DFT results

## Co2MnGe0.5Ga0.5 in Fm-3m, random alloy
r2SCAN results
volume per atom: 11.4 Å^3/atom

## Hf₂CoSi₂ in C2/m, #12, (001) plane strained biaxially by -1.5%
LDA results
N(E) within ~0.2 eV of E_F: 0.625 states/eV per atom